First-principles data

| compound | space group | method | cell volume [Å³] | number of atoms in the cell |
|---|---|---|---|---|
| CaW₇Ir₂ | P4/mmm | PBE | 171.2 | 10 |